Simulation summary

According to r2SCAN, Sc4(SO3)(SO4)5 (No. 1) has a crystal density of 2.51 g/cc, an energy above the convex hull of competing phases of 29 meV per atom and a cohesive energy E_c of 5.23 eV atom⁻¹.
In the lab, In0.5Ga0.5P (phase not stated) shows a band gap of 1.8 eV. According to LDA, CuAu-type In0.5Ga0.5P has a calculated electronic band gap of 0.78 eV.